Simulation summary

Task: estimate the rev-vdW-DF2 result for rhombohedral indium monoselenide.
Answer: net magnetic moment 0.00 μB/formula unit

Q: What does r2SCAN give for Bi4Ir2O11 (space group P-1)?
A: The total spin moment per formula unit is 0.00 μB.

Task: estimate the RPBE result for Heusler Ru$_{2}$MnSi (remark: in its own antiferromagnetic order).
Answer: net magnetic moment 0.00 μB per formula unit

Task: estimate the PBE result for monoclinic LiYO$_{2}$.
Answer: magnetic moment 0.00 μB per formula unit

Q: What does r2SCAN give for LaRhGa$_{4}$Ge$_{2}$ (space group P4/mmm)?
A: The total spin moment is 0.00 μB per formula unit.

Task: estimate the PBE result for LuFe$_{3}$Co$_{2}$ (space group P6/mmm).
Answer: total magnetic moment per formula unit 10.01 μB

Task: estimate the r2SCAN result for monazite-type bismuth phosphate.
Answer: magnetic moment 0.00 μB/formula unit

Q: What does r2SCAN+rVV10 give for NdAlBi$_{2}$ (space group I4$_{1}$22) (remark: 4f moments left out)?
A: The net magnetic moment is 0.00 μB per formula unit.

Task: estimate the r2SCAN result for Ca$_{4}$LaPd$_{3}$ (space group I4/mcm).
Answer: net magnetic moment 0.00 μB per formula unit

Q: What does PBEsol give for LiCuI$_{2}$ (space group I$\bar{4}$2d)?
A: The net moment is 0.00 μB/formula unit.

Q: What does PBEsol give for Ti$_{3}$InO (space group Pm$\bar{3}$m)?
A: The total magnetic moment per formula unit is 1.32 Bohr magnetons.

Q: What does r2SCAN give for H6 Mn1 Ti2 (space group Fm-3m)?
A: The total magnetic moment is 2.76 μB per formula unit.

Task: estimate the r2SCAN result for VW3 (space group Fm-3m).
Answer: total spin moment 0.00 μB/formula unit

Task: estimate the r2SCAN+rVV10 result for VFe$_{2}$C (space group Pna2$_{1}$) (remark: doubtful; another spin order may be lower).
Answer: total magnetic moment per formula unit 3.42 Bohr magnetons

Q: What does PBEsol give for Co$_{4}$Rh$_{5}$Be$_{3}$ (space group P4/mmm) (remark: the magnetic order is undecided)?
A: The total spin moment is 0.00 μB/formula unit.

Task: estimate the r2SCAN result for LaCe2PbSn6 (space group Cmmm).
Answer: net moment per formula unit 0.00 μB

Task: estimate the PBE result for Ti$_{2}$MoWC$_{2}$N$_{2}$ (space group Pm) (remark: another spin order may be lower).
Answer: net magnetic moment 1.63 μB/formula unit

Task: estimate the r2SCAN+rVV10 result for NH4CuMoS4 (space group I-4).
Answer: magnetic moment per formula unit 0.00 μB

Q: What does r2SCAN give for CaPrMn2O6 (space group P21/m) (remark: 4f moments left out)?
A: The magnetic moment is 7.0 μB/formula unit.

Task: estimate the r2SCAN result for HfVPt$_{6}$ (space group Fm$\bar{3}$m).
Answer: total spin moment per formula unit 1.65 μB

Task: estimate the r2SCAN+U result for RbFeTi3O8 (space group Cm).
Answer: total spin moment 0.00 μB/formula unit

Task: estimate the PBEsol result for antifluorite sodium sulfide.
Answer: net magnetic moment 0.00 μB/formula unit

Task: estimate the r2SCAN+U result for CsCoCrF$_{6}$ (space group C2/m).
Answer: magnetic moment per formula unit 0.00 μB

Q: What does r2SCAN give for V$_{3}$S$_{4}$ (trivanadium tetrasulfide) (space group C2/m)?
A: The total spin moment is 0.00 μB/formula unit.

Task: estimate the r2SCAN result for Mn$_{4}$Fe$_{2}$GeSi (space group P$\bar{4}$m2).
Answer: net magnetic moment 13.41 μB per formula unit

Q: What does r2SCAN+U give for NbV$_{2}$O$_{6}$ (space group P1)?
A: The magnetic moment is 0.00 μB per formula unit.

Q: What does r2SCAN give for Pd$_{5}$CdP (space group P4/mmm)?
A: The total spin moment is 0.00 μB/formula unit.

Task: estimate the r2SCAN result for MgAuIn (space group R-3m).
Answer: magnetic moment per formula unit 0.00 μB

Task: estimate the r2SCAN result for MnRuGa$_{6}$ (space group Cmmm).
Answer: total magnetic moment per formula unit 0.00 Bohr magnetons

Q: What does TASK give for NiCO$_{3}$ (nickel carbonate) (space group R$\bar{3}$c)?
A: The total spin moment is 0.00 μB/formula unit.

Task: estimate the HSE06 result for ScCrV$_{3}$MoO$_{9}$ (space group P$\bar{3}$).
Answer: total spin moment 0.00 μB per formula unit

Task: estimate the revPBE+D3 result for Sr2Co2O5 (space group Ima2).
Answer: magnetic moment 1.11 μB per formula unit